Formula, Symmetry, Method, Result
Sr2Cu2O5, Pmmm, r2SCAN meta-GGA, cell volume V (9 atoms) 111.2 Å³; volume per atom 12.36 Å³
α-elemental tin, -, DFT (PBE), unit cell volume (8 atoms) 293.1 Å³
LiMg3InO5 (lithium magnesium indium oxide), Cmcm, HSEsol, cell volume V (Z = 4) 384.0 Å³
Ta3VO10 (tantalum vanadium oxide), Pm, DFT (PBE), cell volume 192.2 Å³; number of atoms in the cell 14; volume per atom 13.73 Å³
Pu3Ge (plutonium germanide), P4mm, DFT (PBEsol), volume of the unit cell 82.25 Å³; number of formula units Z 1
Ba-Zn compound Ba2Zn3, R-3m, DFT (PBEsol), "conventional cell volume (hexagonal axes, 15 atoms) 471.4 Å³"
Ba2SrMnReO8, R3m, HSE06 hybrid DFT, "unit cell volume (hexagonal axes, Z = 3) 622.9 Å³"
ordered In0.5Ga0.5Te, I222, DFT (PBEsol), unit cell volume (16 atoms) 451.2 Å³
Ti-Nb compound TiNb5, Cmmm, r2SCAN meta-GGA, unit cell volume 214.1 Å³; number of formula units Z 2
Zn2InAs2, I4/mmm, HSE06 hybrid DFT, volume of the unit cell (10 atoms) 216.9 Å³
Sb3(C2O4)2Cl5, P1, r2SCAN+D4, unit cell volume 380.8 Å³; number of formula units Z 1; volume per atom 19.04 Å³
trirutile zinc tantalate, -, r2SCAN meta-GGA, unit cell volume 206.5 Å³; number of atoms in the cell 18